Computed values

compound & space group & theory & result \\
\hline
Sr$_{3}$ZnGe$_{2}$ (strontium zinc germanide) & Pnma & DFT (r2SCAN) & energy above the convex hull 47 meV per atom; E$_{coh}$ per atom 3.03 eV atom⁻¹; DOS at the Fermi level 0.32 per eV per atom; unrenormalized Sommerfeld coefficient γ$_{0}$ 4.50 mJ/(mol K²); ρ$_{calc}$ 4.39 g/cc \\
TaVW$_{2}$ intermetallic & Fm$\bar{3}$m & DFT (r2SCAN) & energy above the convex hull 93 meV per atom; E$_{coh}$ per atom 7.18 eV atom⁻¹; DOS at the Fermi level 0.81 per eV per atom; unrenormalized Sommerfeld coefficient γ$_{0}$ 7.64 mJ/(mol K²); ρ$_{calc}$ 15.89 g/cc; formation energy with SOC -0.029 eV atom⁻¹ \\
Y$_{2}$ZrRu intermetallic & Imm2 & DFT (r2SCAN) & energy above the convex hull 116 meV per atom; E$_{coh}$ per atom 5.30 eV atom⁻¹; DOS at the Fermi level 0.83 per eV per atom; unrenormalized Sommerfeld coefficient γ$_{0}$ 7.80 mJ/(mol K²); ρ$_{calc}$ 6.36 g/cc \\
Ba$_{2}$Pd$_{2}$SbAs & P$\bar{6}$m2 & r2SCAN+rVV10 & energy above the convex hull 14 meV per atom; E$_{coh}$ per atom 4.23 eV atom⁻¹; DOS at the Fermi level 0.68 per eV per atom; unrenormalized Sommerfeld coefficient γ$_{0}$ 9.54 mJ/(mol K²); ρ$_{calc}$ 6.80 g/cc; formation energy with SOC -1.028 eV atom⁻¹ \\